At the r2SCAN with HSE06 band edges level, a V_Bi center in LuBiO3 [C2/c] (at the chemical potential limit most favorable to the defect) (remark: further charges may be stable) shows a formation energy with Fermi level at valence band top (charge +1) of 3.33 eV, a formation energy with Fermi level at valence band top (charge 0) of 4.38 eV, a formation energy with Fermi level at valence band top (charge -1) of 5.40 eV, a formation energy with Fermi level at valence band top (charge -2) of 6.53 eV and a formation energy with Fermi level at valence band top (charge -3) of 7.77 eV.
According to r2SCAN+U, V4OF11 [C2] has a nearest neighbours (V–O) of 1.64 Å and a nearest neighbours (V–F) of 1.91 Å.
At the r²SCAN level, SrMg2V2O8 [I41cd] (remark: signs depend on the cell's orientation) shows a second-harmonic coefficient (d33) of -0.46 pm/V and a second-harmonic coefficient (d31) of -0.17 pm/V.
At the HSE06 level, the (0001) surface plane of Sr2BiIrO6 [R-3] (terminated by a half-occupied layer of Bi over Sr, from the bulk band edges) shows a surface ionization energy of 4.10 eV.
According to r²SCAN, NaNiIO6 [P312] has a largest longitudinal e of 0.26 C/m², a largest longitudinal d of 1.8 pC/N, a largest shear d of 3.5 pC/N, a size of hydrostatic d of 0.0 pC/N, a largest longitudinal g of 18.7 mV m/N and a largest thickness coupling k2 of 0.3 %.
According to r²SCAN, Sr3YAg4 [P4/mmm] has a colour CIELAB (L*) of 70, a colour CIELAB (a*) of -7, a colour CIELAB (b*) of -4 and a colour CIELAB (C*) of 8.
At the r²SCAN level, orthorhombic YNiO3 shows a largest atomic moment of 0.94 μB, a magnetisation of 0.22 T, a size of the spin polarisation at Fermi level of 100 % and a lead of parallel spins over the best other order of 43 meV per magnetic atom. When YNiO3 (monoclinic perovskite, P21/c) is measured, the ordered moment is 0.7 μB (for Ni, Ni4+ site of charge-disproportionated structure).
According to HSE06 + spin-orbit coupling, the InAlAs (In fraction 0.125)/Ge interface, coherently strained to (110)-oriented In0.125Al0.875As has a hole barrier from the first layer into the second of -1.163 eV, a calculated first layer's gap of 1.951 eV and a calculated second layer's gap of 0.492 eV.
According to BEEF-vdW, Mg3PdGa [Pmmn] (remark: doubtful: it relaxed to a cell whose proportions differ from the given one's by over 8%) has a volume of 19.5 Å³/atom.
At the HSE06 level, orthorhombic Ta2NiSe5 shows a calculated band gap of 0.00 eV.
At the r²SCAN level, LaMg2Cu2Ge2 [R-3m] shows a states at the Fermi level per eV per atom of its element (La 5d) of 0.76, a states at the Fermi level per eV per atom of its element (La 4f) of 0.067, a states at the Fermi level per eV per atom of its element (Cu 3d) of 0.058, a states at the Fermi level per eV per atom of its element (Ge 4s) of 0.007 and a states at the Fermi level per eV per atom of its element (Ge 4p) of 0.14.
At the r²SCAN level, GdLuV2O8 [I-4m2] shows an energy above hull of 6 meV/atom, a cohesive energy of 6.61 eV/atom and a density of 5.87 g/cm³.
At the PET-MAD-S 1.6+D3(BJ) (machine-learned potential) level, Ga3Al4As7 [R3m] shows a bulk modulus of 69 GPa.
At the PBEsol level, Sc4BiSe3 [Pmmm] (uniaxial [010] strain of +2.4%) shows a volume of 21.7 Å³/atom.
According to PBEsol, Sc2Hf3N4 [P-3m1] has a density of states within about 0.2 eV of the Fermi level of 0.348 states/eV per atom.
At the r²SCAN level, Ti4SnSbN2 [P-6m2] shows an electrons per atom (filled shells, Sb 5s) of 1.6, a band centre from the Fermi level (filled shells, Sb 5s) of -10.23 eV, an electrons per atom (filled shells, Sb 5p) of 3.5, a band centre from the Fermi level (filled shells, Sb 5p) of -3.92 eV, an electrons per atom (filled shells, N 2p) of 4.1 and a band centre from the Fermi level (filled shells, N 2p) of -5.48 eV.
According to r²SCAN, LaRh3P [I4mm] has a resistivity times mean free path along worst axis of 20.6 ×10⁻¹⁶ Ω m².
At the r²SCAN level, LiTbO2 [Pnma] (at 300 K) shows a frequency below which heat is carried in 100 nm grains (50%) of 80 cm-1 and a frequency below which heat is carried in 100 nm grains (90%) of 224 cm-1.
According to PBEsol + spin-orbit coupling, ordered TiSb0.5P0.5 [P63/mmc] has a superconducting temperature at other mu star (0.10) of 0.00 K and a superconducting temperature at other mu star (0.16) of 0.00 K.
At the PET-OMat-S (machine-learned potential) level, Ca2AuBi [Fm-3m] (-1.5% biaxial strain in the (001) plane) shows an energy relative to the unstrained cell of 3.644 meV/atom and a mean in-plane stress, positive in tension of -1.407 GPa.
At the r2SCAN+rVV10 level, C2/c Nb2O5(100) on monolayer MoS2 (remark: an idealized interface; this method failed its lab check) shows an inverse interface capacitance with frozen ions of 8.7 m²/F and an added equivalent oxide thickness with frozen ions of 3.0 Å.
According to r2SCAN with HSE06 band edges, a Mg_Li center in K2LiAlP2 [Ibam] (at the chemical potential limit most favorable to the defect) (remark: further charges may be stable) has a formation energy with Fermi level at valence band top (charge +1) of -1.22 eV and a formation energy with Fermi level at valence band top (charge 0) of 1.35 eV.
According to r²SCAN, Ta4Ni2Rh7Pt7 [P4/mmm] (remark: the magnetic order is undecided) has a net magnetic moment of 0.07 μB/atom.
According to r²SCAN, CeCdSn2 [P4/mmm] has a states at Fermi level with spin-orbit coupling of 0.66 per eV per atom.